{"formula": "S2Se2SnZr", "sg": "Cm", "xc": "PBE+D3(BJ)", "unit cell volume (Z = 2) [Å³]": 285.0, "volume per atom [Å³]": 23.75}
{"formula": "Au", "xc": "LDA", "unit-cell volume [Å³]": 67.56, "number of atoms in the cell": 4}